Computed values

crystal; symmetry; system; theory; result
TiNbO4; Pc; -; r2SCAN+U; formation energy -3.11 eV/atom
zircon-type O4SiZr; -; diffusion of interstitial Ag, singly positive; DFT (r2SCAN); "migration barrier (along [0 0 1]) 0.02 eV; upper bound on the migration barrier (in all three dimensions) 2.59 eV"